Calculated properties

YMnNi2 (R-3m, rhombohedral) was studied in r2SCAN meta-GGA, where its absorption of a small sphere in water (400 to 700 nm) equals 16 μm²/μm³ and its absorption of a small sphere in water (700 to 1350 nm) equals 4.6 μm²/μm³.
Si on Al's site next to a vacancy of Al in α-Al2O3 (R-3c) was studied in PBE0 (remark: Si_Al–v_Al(-4) may not be converged; Si_Al–v_Al can rearrange into a lower defect), where its transition level above valence band (-2/-4) equals 8.42 eV.
natrochalcite-type NaCo2Mo2O10H3 was studied in r2SCAN+U, where its bulk over shear modulus equals 1.92, its longitudinal sound speed equals 5.17 km/s, its transverse sound speed equals 2.87 km/s, its mean sound speed equals 3.19 km/s, its Debye temperature equals 424 K and its minimum lattice thermal conductivity equals 1.2 W/(m K).
Within r2SCAN meta-GGA, the (10-11) surface of InSiO3 (P-31m) (ending in O over O and In) is found to have an outer atoms move out from slab middle (O) of 0.01 Å.